Simulation summary

Crystal	Space group	Functional	Remark	Result
CaPrCr2O6	Pmn21, #31	PBE+U	-	cell volume 231.0 Å³; number of formula units Z 2; volume per atom 11.55 Å³
alpha-cesium fluorosulfite	-	r²SCAN	-	cell volume 421.8 Å³; number of formula units Z 4; volume per atom 21.09 Å³
MoRe2O9	P4/mmm, #123	GGA-PBEsol	-	cell volume 161.2 Å³; number of formula units Z 1
Zr2Se3Te	P-3m1	PBE+D3(BJ)	doubtful	cell volume 302.9 Å³; number of formula units Z 2; volume per atom 25.24 Å³
Mg2CuZnS4	P4mm, #99	r²SCAN	-	cell volume 132.1 Å³; number of atoms in the cell 8
alpha-GeTe	R3m	GGA-PBEsol	-	cell volume (hexagonal axes) 155.9 Å³; number of atoms in the cell 6
CoO(OH)	R3m	GGA-PBEsol	-	cell volume (hexagonal axes, Z = 3) 90.60 Å³; volume per atom 7.550 Å³
fcc titanium	-	MEAM (force field)	-	cell volume (4 atoms) 70.60 Å³
MgGe2O5	Pmma, #51	HSE	-	cell volume (Z = 2) 203.5 Å³
ordered Cd0.5Zn0.5S	P3m1, #156	Stillinger-Weber (force field)	-	cell volume 88.64 Å³; number of atoms in the cell 4
wurtzite cadmium telluride	-	PET-OMAD-S (machine-learned potential)	-	cell volume 137.1 Å³; number of formula units Z 2; volume per atom 34.27 Å³
AlGa3P2Bi2	C2, #5	r²SCAN	-	cell volume 406.4 Å³; number of formula units Z 2
Rh4Ni2In2BC	I4/mmm, #139	GGA-PBEsol	-	cell volume 256.8 Å³; number of atoms in the cell 20; volume per atom 12.84 Å³
YTiCo	P4/nmm, #129	r²SCAN	-	cell volume 113.3 Å³; number of formula units Z 2
BaGePoO6	P-6c2, #188	r²SCAN	-	cell volume (Z = 2) 279.0 Å³; volume per atom 15.50 Å³
CaCuSeF	P4/nmm	r²SCAN	-	cell volume (Z = 2) 130.6 Å³; volume per atom 16.32 Å³
MgPbCdSnTe4	P2/m	DFT-LDA	-	cell volume 231.2 Å³; number of atoms in the cell 8
Sr3CaIrO6	R-3c	r²SCAN	-	cell volume (hexagonal axes, 66 atoms) 941.8 Å³
Zr2AlN	P63/mmc, #194	GGA-PBEsol	-	cell volume 128.8 Å³; number of atoms in the cell 8
D023 TiAl3	I4/mmm	EAM (force field)	-	cell volume (16 atoms) 272.3 Å³
Sb4Se3	R-3m, #166	r2SCAN+D4	-	cell volume (hexagonal axes) 1203 Å³; number of atoms in the cell 42; volume per atom 28.65 Å³
TiTaSTe3	P3m1	r2SCAN+D3(BJ)	-	cell volume (Z = 1) 150.8 Å³
Sn3ZnN2	P63/mmc, #194	GGA-PBEsol	-	cell volume 196.6 Å³; number of formula units Z 2
ScHfV2P2	I4mm	HSE	-	cell volume (Z = 2) 179.4 Å³